Computed values

1. Cu₃NiAl₆ (space group Amm2): OFR2 DOS near E_F (about ±0.4 eV) 0.378 states/eV per atom
2. Ti4Co7Ge6 (space group Im-3m), Nb substituting for Ti, 1 in 8: HSE06 hybrid DFT DOS near E_F (about ±0.4 eV) 0.357 states/eV per atom
3. Ga₅AlN₃As₃ (space group Cm): r2SCAN meta-GGA DOS near E_F (about ±0.4 eV) 0.041 states/eV per atom
4. YNi₂SiP (space group I4mm), neutral Si_{Ni} defect, periodic cell with 25 atoms: v2-sregTM DOS near E_F (about ±0.4 eV) 0.357 states/eV per atom
5. La₂Pd₂Al₃GaGe₂ (space group C2): DFT (PBEsol) (remark: doubtful: it relaxed to a cell whose proportions differ from the given one's by over 8%) DOS near E_F (about ±0.4 eV) 0.269 states/eV per atom, mixing energy relative to LaPdGa₂Ge and LaPdAl₂Ge in the Imm2 structure 10.22 meV per atom
6. ZrTiN₂ (space group P3m1): LAK DOS near E_F (about ±0.4 eV) 0.362 states/eV per atom
7. Ba₂MgPd₄Sb₃ (space group P4̄m2), neutral V_{Pd} defect (site 1 of 3), periodic cell with 40 atoms: r2SCAN+SOC DOS near E_F (about ±0.4 eV) 0.452 states/eV per atom
8. MnCoFe6Pd2Ni2 (space group Pm), 1 + 1 superlattice: HSE06 hybrid DFT DOS near E_F (about ±0.4 eV) 0.358 states/eV per atom, near-E_F spin polarization -45.03 %, maximum local spin moment 3.718 Bohr magnetons
9. Ti₃Cu₂O (space group P4₁32): DFT (PBEsol) DOS near E_F (about ±0.4 eV) 0.921 states/eV per atom, Hill shear modulus 90.99 GPa, Hill-averaged Young's modulus 233.1 GPa, elastic modulus C11 274.6 GPa, elastic modulus C12 128.7 GPa, elastic modulus C44 105.5 GPa
10. Hf₃RhCo₂ (space group P4/mmm): r2SCAN meta-GGA DOS near E_F (about ±0.4 eV) 0.558 states/eV per atom, near-E_F spin polarization 44.18 %, maximum local spin moment 1.520 Bohr magnetons
11. WGe2 (space group I4/mmm): HSE06 hybrid DFT DOS near E_F (about ±0.4 eV) 0.147 states/eV per atom
12. La₂Al₄Sn₃Si (space group Amm2): HSE06 hybrid DFT DOS near E_F (about ±0.4 eV) 0.477 states/eV per atom, highest phonon frequency at q = 0 for the cell used in the calculation 351.3 cm-1
13. Ta₂WMn (space group Fm3̄m), Cr_{W} defect, dopant: Cr, 25%: WC DOS near E_F (about ±0.4 eV) 0.686 states/eV per atom
14. cubic BaFeO₃ (space group Pm3̄m): WC DOS near E_F (about ±0.4 eV) 0.238 states/eV per atom, maximum local spin moment 3.084 Bohr magnetons
15. ZnHfBi (space group P4/nmm): DFT (PBEsol) DOS near E_F (about ±0.4 eV) 0.456 states/eV per atom
16. Ta₄ZnC₂P (space group P6̄m2): optB88-vdW DOS near E_F (about ±0.4 eV) 0.314 states/eV per atom